{"compound": "CaMgAu2Ga2", "space_group": "P-3m1", "method": "r2SCAN", "stiffness matrix element C11 [GPa]": 160, "stiffness matrix element C12 [GPa]": 83.6, "stiffness matrix element C13 [GPa]": 34.9, "stiffness matrix element C33 [GPa]": 84.5, "stiffness matrix element C44 [GPa]": 24.9, "stiffness matrix element C14 [GPa]": 4.7}
{"compound": "Pd9CuSn2", "space_group": "P4/mmm", "method": "r2SCAN", "stiffness matrix element C11 [GPa]": 194, "stiffness matrix element C12 [GPa]": 155, "stiffness matrix element C13 [GPa]": 158, "stiffness matrix element C33 [GPa]": 195, "stiffness matrix element C44 [GPa]": 68.2, "stiffness matrix element C66 [GPa]": 61.2}
{"compound": "Tm3Pt4", "space_group": "#148", "method": "r2SCAN", "stiffness matrix element C15 [GPa]": -3.9}
{"compound": "RhPd2In3", "space_group": "#123", "method": "r2SCAN", "stiffness matrix element C13 [GPa]": 135, "stiffness matrix element C33 [GPa]": 163, "stiffness matrix element C44 [GPa]": 66.3, "stiffness matrix element C66 [GPa]": 63.0}
{"compound": "ThAu2", "space_group": "#191", "method": "r2SCAN", "stiffness matrix element C11 [GPa]": 207, "stiffness matrix element C12 [GPa]": 135, "stiffness matrix element C13 [GPa]": 81.0, "stiffness matrix element C33 [GPa]": 119, "stiffness matrix element C44 [GPa]": 32.6}
{"compound": "GaTi8N4", "space_group": "I4/m", "method": "r2SCAN", "stiffness matrix element C11 [GPa]": 250, "stiffness matrix element C12 [GPa]": 180, "stiffness matrix element C13 [GPa]": 95.8, "stiffness matrix element C33 [GPa]": 389, "stiffness matrix element C44 [GPa]": 140, "stiffness matrix element C66 [GPa]": 85.5}
{"compound": "Ba3Al2(HPO3)6", "space_group": "#148", "method": "r2SCAN", "stiffness matrix element C15 [GPa]": 4.2}
{"compound": "Ti2Pd3", "space_group": "#12", "method": "r2SCAN", "stiffness matrix element C44 [GPa]": 78.3, "stiffness matrix element C55 [GPa]": 48.8, "stiffness matrix element C66 [GPa]": 88.1, "stiffness matrix element C15 [GPa]": 16.0, "stiffness matrix element C25 [GPa]": -20.5, "stiffness matrix element C35 [GPa]": -12.0}